Calculated properties

crystal; space group; case; theory; result
Mo6AlSi; #200; -; DFT (r2SCAN); volume 15 Å³/atom
herbertsmithite (Cu3Zn(OH)6Cl2); -; -; DFT (r2SCAN); "shear modulus 25.1 GPa; Young's modulus 67.6 GPa; Poisson ratio 0.35; density 3.77 g/cm³; hydrostatic bulk modulus 73.6 GPa; universal anisotropy index 1.5"
Pt2AgZn; #166; -; DFT (r2SCAN); "field gradient Vzz (Ag) -5.21 ×10²¹ V/m²; field gradient's asymmetry (Ag) 0.00; field gradient Vzz (Zn) -7.79 ×10²¹ V/m²; field gradient's asymmetry (Zn) 0.00; quadrupole coupling size (Zn) 23.0 MHz; highest NQR line (Zn) 6.89 MHz"
BaH2O7Br2; #15; neutral V_Br center, supercell size: 24 atoms; r²SCAN+D3(BJ); "net spin moment of the cell 1 μB; largest spin moment on one atom 0.332 μB"